Calculations on Ba7Gd2O10 [R-3m] with hybrid DFT (HSE06) yield a largest atomic moment of 6.87 μB and a magnetisation of 0.00 T. Calculations on orthorhombic BaGdAuSe3 [Cmcm] with DFT (PBE) yield a largest atomic moment of 6.88 μB, a magnetisation of 0.00 T and a lead of parallel spins over the best other order of -3 meV per magnetic atom.